compound; symmetry; case; method; result
orthorhombic BaAuSn; Imm2, orthorhombic; -; r2SCAN meta-GGA; "interband ε2 (0.5 eV) 18; interband ε2 (0.75 eV) 20; interband ε2 (1 eV) 18; interband ε2 (1.25 eV) 18; interband ε2 (1.5 eV) 18; interband ε2 (2 eV) 21"
tetragonal SrNiAs; I41md, tetragonal; -; r2SCAN meta-GGA; "quadrupole coupling size (Ni) 9.10 MHz; highest NQR line (Ni) 4.57 MHz; field gradient Vzz (As) 2.32 ×10²¹ V/m²; field gradient's asymmetry (As) 0.90; quadrupole coupling size (As) 17.5 MHz; highest NQR line (As) 9.84 MHz"
orthorhombic NaGe3P3; Pmc21, orthorhombic; -; r2SCAN meta-GGA; distance to the next valence band 0.00 eV
monoclinic Cu4FeGe2S7; C2, monoclinic; T = 300 K; r2SCAN meta-GGA; "lattice thermal conductivity 7.2 W/(m K); isotopically pure lattice thermal conductivity 7.2 W/(m K); lattice thermal conductivity in 100 nm grains 2.9 W/(m K); lattice thermal diffusivity 3.5 mm²/s; isochoric heat capacity 2.04 MJ/(m³ K); heat capacity weighted anharmonic linewidth percent of frequency 2.9"
tetragonal Pd5GaTe; P4/mmm, tetragonal; -; r2SCAN meta-GGA; "reflectance (450 nm) 59 %; reflectance (550 nm) 63 %; reflectance (633 nm) 68 %; reflectance (650 nm) 68 %"
hexagonal CaRhSn; P-62m, hexagonal; -; r2SCAN meta-GGA; volume 21.4 Å³/atom
tetragonal Fe6CoGe; P4/mmm, tetragonal; -; r2SCAN meta-GGA; "density 8.16 g/cm³; energy above competing phases 31 meV/atom; cohesive energy 4.65 eV/atom; states at Fermi level 0.56 per eV per atom"
Sb2S3(100) [Pnma]/CuGaSe2(110) [I-42d] interface; -; -; r²SCAN+rVV10 with HSE06 band edges; "valence offset (film less substrate) -0.933 eV; conduction offset (film less substrate) -0.512 eV"